{"formula": "orthorhombic NiInCo2", "sg": "Cmmm, #65", "xc": "MACE-MPA-0 (machine-learned potential)", "unit cell volume [Å³]": 106.7, "number of atoms in the cell": 8}
{"formula": "tetragonal SnHgCuAgSe4", "sg": "I-4, #82", "xc": "r²SCANh", "unit cell volume [Å³]": 419.8, "number of formula units Z": 2, "volume per atom [Å³]": 26.24}
{"formula": "anti-CdCl2-type dicesium oxide", "xc": "MACE-MPA-0 (machine-learned potential)", "conventional cell volume (hexagonal axes) [Å³]": 344.8, "number of atoms in the cell": 9}
{"formula": "rhombohedral RuCrMn2O6", "sg": "R3, #146", "xc": "r²SCAN+U", "unit cell volume (hexagonal axes) [Å³]": 320.1, "number of atoms in the cell": 30}
{"formula": "monoclinic Zr8S3", "sg": "C2/m, #12", "xc": "r2SCAN meta-GGA", "volume of the conventional unit cell (88 atoms) [Å³]": 1720}
{"formula": "trigonal ZnHg3Mg2S6", "sg": "P3m1, #156", "xc": "PET-OMat-S (machine-learned potential)", "unit cell volume (Z = 1) [Å³]": 294.0}
{"formula": "orthorhombic ZnCdTeSe", "sg": "Pmm2, #25", "xc": "Stillinger-Weber (force field)", "cell volume V [Å³]": 112.0, "number of formula units Z": 1}
{"formula": "Ni3CuO", "sg": "Pm-3m", "xc": "PET-OMat-S (machine-learned potential)", "cell volume [Å³]": 57.98, "number of atoms in the cell": 5}
{"formula": "monoclinic Co2RhIr3Ru4", "sg": "C2, #5", "xc": "MACE-MPA-0 (machine-learned potential)", "volume of the conventional unit cell [Å³]": 271.6, "number of formula units Z": 2, "volume per atom [Å³]": 13.58}
{"formula": "monoclinic Ga3IrMg", "sg": "P2_1/m, #11", "xc": "r2SCAN meta-GGA", "unit-cell volume (10 atoms) [Å³]": 168.8, "volume per atom [Å³]": 16.88}
{"formula": "monoclinic GaAlTa16", "sg": "C2/m, #12", "xc": "PET-MAD-S 1.6 (machine-learned potential)", "unit cell volume [Å³]": 638.8, "number of formula units Z": 2}
{"formula": "L10 PdPt", "xc": "r2SCAN meta-GGA", "volume of the unit cell [Å³]": 30.22, "number of formula units Z": 1, "volume per atom [Å³]": 15.11}
{"formula": "orthorhombic CuMg2Sr", "sg": "Cmcm, #63", "xc": "DFT (PBEsol)", "unit cell volume (16 atoms) [Å³]": 390.7}
{"formula": "rhombohedral Bi4Ga4CdTe", "sg": "R3m, #160", "xc": "DFT (PBEsol)", "unit cell volume (hexagonal axes) [Å³]": 966.5, "number of atoms in the cell": 30}
{"formula": "α-TeO2", "sg": "P41212", "xc": "r2SCAN meta-GGA", "cell volume [Å³]": 180.8, "number of formula units Z": 4}
{"formula": "cubic CsRbS", "sg": "F-43m, #216", "xc": "r2SCAN meta-GGA", "unit cell volume (12 atoms) [Å³]": 509.5}
{"formula": "orthorhombic Ga4Pd4Y3", "sg": "Immm, #71", "xc": "r2SCAN meta-GGA", "conventional cell volume [Å³]": 416.8, "number of atoms in the cell": 22, "volume per atom [Å³]": 18.95}
{"formula": "orthorhombic SnSb2O7", "sg": "Pnma, #62", "xc": "r²SCAN+rVV10", "unit-cell volume (40 atoms) [Å³]": 466.4, "volume per atom [Å³]": 11.66}
{"formula": "monoclinic GaAlRbCsS4", "sg": "C2, #5", "xc": "DFT (PBEsol)", "unit cell volume [Å³]": 465.3, "number of formula units Z": 2}
{"formula": "TiGe2O6", "sg": "C2", "xc": "HSE06 hybrid DFT", "unit cell volume (Z = 2) [Å³]": 283.9}
{"formula": "orthorhombic V2CsF6", "sg": "Imma, #74", "xc": "r2SCAN meta-GGA", "conventional cell volume (Z = 4) [Å³]": 574.6}
{"formula": "high quartz (silicon(IV) oxide)", "xc": "PBE+D3(BJ)", "cell volume [Å³]": 124.1, "number of atoms in the cell": 9, "volume per atom [Å³]": 13.79}
{"formula": "trigonal AlInCu2O4", "sg": "P-3m1, #164", "xc": "LDA+U", "volume of the unit cell [Å³]": 91.99, "number of formula units Z": 1}
{"formula": "orthorhombic W2GeSi3", "sg": "Cmmm, #65", "xc": "r2SCAN meta-GGA", "unit cell volume [Å³]": 331.6, "number of formula units Z": 4}